First-principles data

r²SCAN run on copper magnesium vanadium oxide (CuMg2V2O8) (space group P2_1/c) (remark: without LO-TO splitting) finished: highest zone-center phonon = 931 cm-1
r2SCAN+D3(BJ) run on SnBr2I2 (space group C2/c) (remark: without LO-TO splitting) finished: highest zone-center phonon = 263 cm-1
PBEsol run on IrAgCu3 (space group Cm), +1.2% biaxial strain in the (001) plane (remark: without LO-TO splitting) finished: highest zone-center phonon = 249 cm-1
PET-OMat-S (machine-learned potential) run on zirconium molybdenum silicide (ZrMoSi) (space group I4/mmm) (remark: without LO-TO splitting) finished: highest zone-center phonon = 356 cm-1
PBEsol run on VRhTe (space group F-43m) (remark: without LO-TO splitting) finished: highest zone-center phonon = 185 cm-1
r²SCAN run on TiLuO3Cl (space group C2/m) (remark: without LO-TO splitting) finished: highest zone-center phonon = 765 cm-1
r²SCAN run on sodium molybdenum thallium fluoride (NaMoTl2F6) (space group Fm-3m) (remark: without LO-TO splitting) finished: highest zone-center phonon = 532 cm-1
r²SCAN run on silver palladium fluoride (Ag2PdF5) (space group Immm) (remark: without LO-TO splitting) finished: highest zone-center phonon = 524 cm-1